DFT results

* tetragonal CrMn₂Ru in No. 123: r2SCAN meta-GGA energy above the hull (EAH) 0.0 meV/atom, cohesive energy (E_coh) 4.23 eV per atom, electronic density of states at the Fermi level N(EF) 0.30 per eV per atom, bare electronic specific heat coefficient γ 2.88 mJ/(mol K²), mass density 7.98 g/cm3
* tetragonal strontium lanthanum aluminate (SrLaAlO4) in No. 107: r2SCAN meta-GGA phonon entropy Sph(50 K) 7.0 J/(mol K), phonon entropy Sph(100 K) 32.2 J/(mol K), phonon entropy Sph(200 K) 90.3 J/(mol K), phonon entropy Sph(298 K) 140.7 J/(mol K), phonon entropy Sph(600 K) 247.8 J/(mol K), phonon entropy Sph(1000 K) 333.2 J/(mol K)